Computed values

Sc3GaTe6 (Cmc2_1, orthorhombic), Si incorporated on the Ga sublattice (Si_Ga), under the most favorable growth conditions for the defect by r²SCAN+rVV10 with HSE06 band edges → formation energy with the Fermi level at midgap 0.61 eV
Y2NiRu (Fm-3m, cubic) by r²SCAN → Y 4d partial density of states at the Fermi level per eV per Y atom 0.25, Ni 3d partial density of states at the Fermi level per eV per Ni atom 0.34, Ru 4d partial density of states at the Fermi level per eV per Ru atom 0.28
ordered Mg0.5Hg0.5O (R-3m, rhombohedral), Li incorporated on the Hg sublattice (Li_Hg) by r²SCAN with HSE06 band edges (remark: further charges may be stable) → unpaired-electron count n_unp at a net charge of 0 1, unpaired-electron count n_unp at a net charge of -1 0.00
MoAl3 (C2/m, monoclinic), holes in the valence band by HSE06 + spin-orbit coupling → maximum power factor per unit relaxation time (PF/τ) at 300 K 6.8 ×10¹⁰ W/(m K² s), maximum power factor per unit relaxation time (PF/τ) at 600 K 13 ×10¹⁰ W/(m K² s), maximum power factor per unit relaxation time (PF/τ) at 900 K 14 ×10¹⁰ W/(m K² s)
Zr2FeCu (Fm-3m, cubic) by r²SCAN → volume-specific absorption cross-section σ_abs/V of a small sphere in H₂O (400–700 nm) 15 μm²/μm³, volume-specific absorption cross-section σ_abs/V of a small sphere in H₂O (700–1350 nm) 6.4 μm²/μm³
CaPt2Au10 (Fmmm, orthorhombic) by r²SCAN → absorptive part of the interband relative permittivity at 3 eV 11, absorptive part of the interband relative permittivity at 5 eV 5.5
AuGaTe (P-3m1, trigonal) by r²SCAN → E_f -0.1 eV per atom
Co5Ge3 (C2/c, monoclinic) by r²SCAN → E_f 0.0 eV per atom